Simulation summary

- orthorhombic Li2 O2 Pd1 (#71), Mg_{Li}, in the growth limit that most favours this defect: r2SCAN with HSE06 band edges (remark: further charges may be stable) formation energy with Fermi level at valence band top (charge +1) -0.07 eV, formation energy with Fermi level at valence band top (charge 0) 2.04 eV